Formula	Space group	Method	Remark	Result
TaVSbTe6	P-1	r2SCAN+rVV10	the magnetic order is undecided	maximum on-site magnetic moment 1.85 Bohr magnetons; Js 0.00 T; abs(P(EF)) 0.00 %; min(E_non-FM) − EFM -1 meV per magnetic atom
Mo2MgO4	Fd-3m	r2SCANh	-	maximum on-site magnetic moment 1.58 Bohr magnetons; Js 0.00 T
VLiF3	R3c	r2SCAN meta-GGA	the magnetic order is undecided	maximum on-site magnetic moment 2.27 Bohr magnetons; Js 0.65 T; min(E_non-FM) − EFM 1 meV per magnetic atom
FeCoNiCuSr2N4	P1	r2SCAN meta-GGA	-	maximum on-site magnetic moment 3.05 Bohr magnetons; Js 0.13 T; abs(P(EF)) 36 %; min(E_non-FM) − EFM -139 meV per magnetic atom
FeMg2O4	Cmmm	r2SCAN+U	-	maximum on-site magnetic moment 1.95 Bohr magnetons; Js 0.00 T; min(E_non-FM) − EFM -15 meV per magnetic atom
Fe12KSb6	P-31m	r2SCAN meta-GGA	-	maximum on-site magnetic moment 2.72 Bohr magnetons; Js 1.06 T; abs(P(EF)) 31 %; min(E_non-FM) − EFM 19.1 meV per magnetic atom
CoTa8Si3	P422	r2SCAN meta-GGA	the magnetic order is undecided	maximum on-site magnetic moment 0.58 Bohr magnetons; Js 0.00 T; abs(P(EF)) 0.00 %; min(E_non-FM) − EFM -3 meV per magnetic atom
CuRa2TeO6	I4/mmm	r2SCANh	-	maximum on-site magnetic moment 0.73 Bohr magnetons; Js 0.00 T; min(E_non-FM) − EFM -24 meV per magnetic atom
RuMnSi	P-62m	r2SCAN meta-GGA	-	maximum on-site magnetic moment 3.69 Bohr magnetons; Js 1.17 T; abs(P(EF)) 17 %; min(E_non-FM) − EFM 60 meV per magnetic atom
Y12Ni6Pb	Im-3	r2SCAN meta-GGA	the magnetic order is undecided	maximum on-site magnetic moment 0.09 Bohr magnetons; Js 0.05 T; abs(P(EF)) 15 %